Simulation summary

compound & symmetry & method & remark & result \\
\hline
Nb2Cd3Sb2P2 & Cmm2 & r²SCAN & - & unit-cell volume (Z = 2) 452.2 Å³ \\
Y2InAlN4 & C2/m & GGA-PBEsol & - & volume of the unit cell (16 atoms) 197.5 Å³ \\
TiTaRu2 & P-6m2 & PET-OMAD-S (machine-learned potential) & - & unit-cell volume (4 atoms) 60.16 Å³ \\
zinc-blende InP & F-43m & GGA-PBE & - & unit-cell volume (8 atoms) 210.3 Å³ \\
Pb6SeS2Te3 & P31m & PET-OMat-S (machine-learned potential) & - & conventional cell volume 480.6 Å³; number of formula units Z 1; volume per atom 40.05 Å³ \\
Ga2Al2SiO8 & Cm & r²SCAN & - & volume of the conventional unit cell (Z = 2) 260.3 Å³ \\
TiAuAl & Immm & GGA-PBEsol & - & cell volume V (12 atoms) 190.9 Å³; volume per atom 15.91 Å³ \\
HfZr6CN6 & Cm & PET-MAD-S 1.6 (machine-learned potential) & - & unit cell volume (Z = 2) 342.2 Å³ \\
YSO & Cmce & GGA-PBEsol & - & unit cell volume 386.8 Å³; number of atoms in the cell 24 \\
AgIn & C2/m & r²SCAN & - & volume of the conventional unit cell 83.96 Å³; number of atoms in the cell 4 \\
chromium(III) oxychloride (CrOCl) & Pmmn & r2SCAN+U+rVV10 & - & volume of the unit cell (6 atoms) 94.86 Å³ \\
TaPtSe2Te2 & P2/m & PBE+D3(BJ) & - & unit cell volume (6 atoms) 147.0 Å³; volume per atom 24.50 Å³ \\
RuCoPtSi6 & P3m1 & GGA-PBEsol & - & cell volume V 129.2 Å³; number of atoms in the cell 9 \\
Zr2MoPt & Fm-3m & mBEEF & - & cell volume V 287.4 Å³; number of formula units Z 4 \\
Hf2OBr5 & I4/mmm & GGA-PBEsol & - & unit cell volume 499.0 Å³; number of atoms in the cell 16 \\
MgZrBi2 & R-3m & DFT-LDA & - & unit-cell volume (hexagonal axes, Z = 3) 316.1 Å³ \\
Ta8Hg & I4/mmm & GGA-PBEsol & - & volume of the conventional unit cell (18 atoms) 322.6 Å³; volume per atom 17.92 Å³ \\
Ni5Al2 & R-3m & GGA-PBEsol & - & unit cell volume (hexagonal axes, Z = 3) 233.5 Å³ \\
Sn3SeTe2 & P-3m1 & PET-OMAD-S (machine-learned potential) & - & unit cell volume (Z = 1) 176.0 Å³ \\
InGaN2 & R-3m & PET-OMat-S (machine-learned potential) & - & cell volume (hexagonal axes) 137.0 Å³; number of formula units Z 3 \\
AgPd(IO3)3 & P-1 & AM05 & it relaxed far from the starting structure & unit cell volume (Z = 2) 464.2 Å³ \\
Ti2NbSi & Cmcm & r²SCAN & - & unit cell volume 261.0 Å³; number of formula units Z 4 \\
TiPI & P3m1 & DFT-LDA & - & volume of the unit cell 66.72 Å³; number of formula units Z 1 \\
Al4P2AsSb & I-4 & GFN1-xTB (tight binding) & - & cell volume V (16 atoms) 353.7 Å³ \\
Cu3CdSbS5 & P-4 & r2SCAN+rVV10 & - & unit cell volume (Z = 8) 1617 Å³ \\
ScPd2Si & Cmcm & r²SCAN & - & unit cell volume 254.2 Å³; number of atoms in the cell 16; volume per atom 15.89 Å³ \\
SrCaAg2 & Fm-3m & GGA-PBEsol & - & cell volume (16 atoms) 421.2 Å³ \\
Hf3Cu4As2 & P-62m & r²SCAN & - & unit-cell volume (9 atoms) 137.7 Å³; volume per atom 15.30 Å³ \\
GaAl4As5 & Cm & GGA-PBEsol & - & unit cell volume 459.6 Å³; number of formula units Z 2 \\
CeCo2Cl8 & C2/c & r2SCAN+U+rVV10 & - & volume of the unit cell 1016 Å³; number of atoms in the cell 44 \\
face-centered cubic titanium & - & GGA-PBEsol & - & unit cell volume 66.41 Å³; number of atoms in the cell 4 \\
Sr2Mg2Cu3Zn12 & R-3m & r²SCAN & - & conventional cell volume (hexagonal axes) 942.2 Å³; number of atoms in the cell 57; volume per atom 16.53 Å³ \\